First-principles data

crystal	symmetry	functional	result
LiHS	Ama2	AM05	unit cell volume 193.7 Å³; number of atoms in the cell 12; volume per atom 16.14 Å³
Sr2Ag2AsSb	P-6m2, hexagonal	PET-MAD-S 1.6 (machine-learned potential)	volume of the conventional unit cell 160.6 Å³; number of formula units Z 1; volume per atom 26.76 Å³
BeCdHg3S5	P1, triclinic	hybrid DFT (HSE06)	volume of the conventional unit cell 229.7 Å³; number of atoms in the cell 10; volume per atom 22.97 Å³
Lu2Ir5InB2	Cmmm, orthorhombic	DFT (r2SCAN)	unit cell volume 594.4 Å³; number of atoms in the cell 40
Hf2S4BrCl3	P1, triclinic	PET-MAD-S 1.6+D3(BJ) (machine-learned potential)	unit-cell volume 239.7 Å³; number of formula units Z 1
CuGa2O3(OH)	P2_1/m, monoclinic	r2SCAN+D4	cell volume 155.4 Å³; number of atoms in the cell 16
HfV3O6	P1	r2SCAN+U	cell volume (10 atoms) 108.9 Å³
BaHfAs2O8	C2/m, monoclinic	mBEEF	unit cell volume (Z = 2) 389.6 Å³
ordered In0.75Al0.25As0.5Sb0.5	P3m1, trigonal	DFT (PBEsol)	unit cell volume (8 atoms) 239.0 Å³
PdPtGe	Pnma, orthorhombic	DFT (r2SCAN)	volume of the unit cell (Z = 4) 198.1 Å³
ZnGaPO	Pca2_1, orthorhombic	MACE-MPA-0 (machine-learned potential)	unit cell volume (Z = 4) 253.9 Å³
hexagonal diamond Si	P63/mmc	modified Tersoff (force field)	unit cell volume 80.21 Å³; number of atoms in the cell 4; volume per atom 20.05 Å³
KTaO3	P4mm, tetragonal	DFT (LDA)	unit-cell volume (Z = 1) 61.41 Å³; volume per atom 12.28 Å³
Hf3Sc3Mn2Ru4	I4/mmm, tetragonal	DFT (PBEsol)	unit cell volume 385.0 Å³; number of formula units Z 2
CaGa3	Pm-3m	DFT (LDA)	unit cell volume 74.44 Å³; number of atoms in the cell 4
Li2ReO4	I4_1md, tetragonal	DFT (r2SCAN)	volume of the conventional unit cell (Z = 4) 264.0 Å³